Simulation summary

Compound & Symmetry & System & Functional & Remark & Result \\
\hline
scandium hafnium titanium nitride Sc$_{2}$HfTi$_{3}$N$_{6}$ & C2/m & - & r²SCAN & - & average Bader volume per Sc atom 8.4 Å³; average Bader volume per Hf atom 10.6 Å³; average Bader volume per Ti atom 8.0 Å³; average Bader volume per N atom 12.2 Å³ \\
hydrogen hexatitanate & C2/m & - & r²SCAN & - & ν of the strongest IR band 430 1/cm; absolute infrared intensity of the most intense band 9250 km/mol; total infrared absorption intensity 38453 km/mol; highest polar LO phonon frequency 3595 1/cm \\
Ti2BeB3 & Imma & spin-orbit: if heavy & r²SCAN & - & lowest principal value of ρ$_{e}$-ph at 300 K from r2SCAN with any correction for spin-orbit interaction 14.03 μΩ-cm; ρ$_{max}$/ρ$_{min}$ over directions (r2SCAN, SOC-corrected where applicable) 1.44; r2SCAN Ziman electron-phonon resistivity at 77 K, SOC-corrected where applicable 0.74 μΩ-cm; temperature coefficient of the phonon-limited resistivity at 300 K 0.494 % per K; r2SCAN Drude scattering time τ of electrons at 300 K, including any SOC correction 19.4 fs; ω$_{p}$ (r2SCAN + SOC correction, if any) 3.92 eV \\
Cu2GaSeS2 & Cc & - & r²SCAN & - & resistivity–mean free path product along the worst axis 34.8 ×10⁻¹⁶ Ω m² \\
UH12C8O6 & P-1 & - & HSE06 & - & computed E$_{g}$^dir 4.48 eV; computed E$_{gap}$ with SO coupling 4.22 eV; computed minimum direct band gap with spin-orbit coupling 4.22 eV \\
84HfO$_{2}$·16ZrO$_{2}$ glass & - & - & r2SCAN+rVV10 & a learned potential made the glass & mass density 8.85 g/cc \\
VTeSe4 & C2/m & - & r2SCAN+rVV10 & - & main component V$_{zz}$ of the EFG tensor at V -6.05 ×10²¹ V/m²; V quadrupolar asymmetry parameter η$_{Q}$ 0.53; size of the V NMR quadrupolar coupling C$_{Q}$ 7.60 MHz; highest nuclear quadrupole resonance frequency of vanadium 1.58 MHz; main component V$_{zz}$ of the EFG tensor at Te 6.65 ×10²¹ V/m²; Te quadrupolar asymmetry parameter η$_{Q}$ 0.24 \\
half-Heusler ScPdBi & - & p-type carriers & HSE06+SOC & - & peak thermoelectric power factor per relaxation time at 300 K 5.2 ×10¹⁰ W/(m K² s); peak thermoelectric power factor per relaxation time at 600 K 14 ×10¹⁰ W/(m K² s); peak thermoelectric power factor per relaxation time at 900 K 25 ×10¹⁰ W/(m K² s) \\
Ba2Al3GaSe8 & Pm & - & MACE-MPA-0 (machine-learned potential) & - & mean atomic volume 29.9 Å3/atom \\
Ca6GaN5 & P63/mcm & Ca vacancy & r2SCAN with HSE06 band edges & further charges may be stable & photoluminescence linewidth at 300 K for recombination of a conduction-band electron with the defect in charge state +3 0.45 eV \\
MnPSe$_{4}$ & C2/m & temperature: 300 K & r2SCAN+rVV10 & - & median heat-carrier speed in the most thermally conductive direction 2.4 km s⁻¹; median phonon scattering time for heat-carrying modes in the direction of best heat conduction 16 ps \\
Ba2In6Ge3 & P-62m & - & r²SCAN & - & average partial charge on barium by Bader partitioning 1.25 e; average partial charge on indium by Bader partitioning 0.01 e; average partial charge on germanium by Bader partitioning -0.86 e \\
Ga$_{7}$BN$_{8}$ & Cm & temperature: 600 K & r²SCAN & - & lattice heat conductivity 19 W m-1 K-1; lattice thermal conductivity κ$_{pure}$ of isotopically pure material 19 W m-1 K-1; lattice thermal conductivity at a crystallite size of 100 nm 11 W m-1 K-1; lattice thermal diffusivity 5.5 mm²/s; ρc_v 3.49 MJ/(m³ K); heat-capacity-weighted anharmonic linewidth (% of frequency) 1.4 \\
Ba-Zn-In compound Ba$_{2}$Zn$_{3}$In$_{5}$ & Ibam & - & r²SCAN & - & mean atomic volume 26.5 Å3/atom \\
barium platinum antimonide BaPtSb & P6$_{3}$/mmc & (10$\bar{1}$2) slab & r²SCAN & - & vacuum work function 3.60 eV \\
Mn-Ag-Zn compound MnAgZn$_{2}$ & Fm$\bar{3}$m & - & r²SCAN & - & mean atomic volume 14.9 Å3/atom \\
KVOCl4 & C2 & - & r2SCAN+rVV10 & - & average partial charge on potassium by Bader partitioning 0.87 e; average partial charge on vanadium by Bader partitioning 2.08 e; average partial charge on oxygen by Bader partitioning -0.75 e; average partial charge on chlorine by Bader partitioning -0.55 e \\
Y$_{2}$AsO & R$\bar{3}$m & - & r²SCAN & - & ε″ (interband, 0.5 eV) 0.02; ε″ (interband, 0.75 eV) 4.4; ε″ (interband, 1 eV) 16; ε″ (interband, 1.25 eV) 11; ε″ (interband, 1.5 eV) 5.7; ε″ (interband, 2 eV) 6.7 \\
Y-Zr-Pd-Al compound YZrPd$_{4}$Al$_{2}$ & P$\bar{6}$m2 & - & r²SCAN & - & unscreened plasma energy of the conduction electrons 4.48 eV; lowest bare plasma energy over all polarisations 3.19 eV; energy of the lowest plasmon mode 13.31 eV; plasmonic FOM (−Re ε/Im ε) at 633 nm 0.01; α$_{s}$ (opaque sample) 42 %; luminous transmittance T$_{lum}$ for a 10 nm thin film 40 % \\
Tb-Ni-In compound Tb$_{5}$Ni$_{2}$In$_{4}$ & Pbam & - & r²SCAN & - & resistivity–mean free path product along the worst axis 44.0 ×10⁻¹⁶ Ω m² \\
molybdenum cobalt silicide MoCo$_{3}$Si$_{4}$ & R3 & - & r²SCAN & - & cell parameter a 6.376 Å; c-axis length 8.015 Å \\
rhodium gold antimonide RhAu$_{3}$Sb$_{2}$ & P1 & - & r2SCAN+rVV10 & - & computed energy gap 0.00 eV \\
Pt$_{7}$Cu/Ge (100) interface & - & - & r²SCAN & - & energy per unit interface area -1.02 J/m2 \\
SiSb & C2/m & - & r2SCAN and r2SCAN+rVV10 & - & static k value 12.8 \\
Rb2Sc2USe6 & C2/m & - & r2SCAN+rVV10 & - & energy above the convex hull 0.0 meV/atom; atomisation energy per atom 4.72 eV per atom; ρ 4.82 g/cc \\
Mo-Co-Pt compound MoCoPt$_{6}$ & C2/m & - & r2SCAN+SOC & - & magnetocrystalline anisotropy K 2.07 MJ/m³; E$_{MAE}$ 1.5 meV per magnetic atom; anisotropy field B$_{a}$ 23 T; magnetic hardness parameter 7.01; theoretical maximum energy product 11 kJ/m³; spin magnetisation 0.23 T \\
Ca-Ag-Bi compound Ca$_{5}$Ag$_{2}$Bi & I4/mcm & (102) slab & r²SCAN & - & surface energy γ 0.58 J/m2 \\
wurtzite-stannite Cu2ZnGeS4 & Pmn21 & (120) surface, ending in CuS over ZnS and CuS, from the bulk band edges & r²SCAN & - & VBM depth below vacuum 4.90 eV \\
Mn-Pt-Cu-Ga compound MnPt$_{4}$CuGa$_{2}$ & P4/mmm & - & r²SCAN & - & main component V$_{zz}$ of the EFG tensor at Mn 0.48 ×10²¹ V/m²; Mn quadrupolar asymmetry parameter η$_{Q}$ 0.00; size of the Mn NMR quadrupolar coupling C$_{Q}$ 3.80 MHz; highest nuclear quadrupole resonance frequency of manganese 1.14 MHz; main component V$_{zz}$ of the EFG tensor at Cu 0.84 ×10²¹ V/m²; Cu quadrupolar asymmetry parameter η$_{Q}$ 0.00 \\
Mg3Pd4Bi & R-3m & - & r²SCAN & - & average Bader volume per Mg atom 5.7 Å³; average Bader volume per Pd atom 24.0 Å³; average Bader volume per Bi atom 23.0 Å³ \\
Nb-W-Mo compound NbW$_{4}$Mo & C2/m & at 4 GPa & r²SCAN & - & maximum first-shell bond length around niobium 2.760 Å; (V − V$_{0}$)/V$_{0}$ -1.349 % \\
lead zinc sulfide Pb$_{3}$Zn$_{2}$S$_{5}$ & R$\bar{3}$m & - & HSE06 & - & computed direct band gap 1.251 eV; m$_{h}$* (harmonic average over directions) 0.264 m0 \\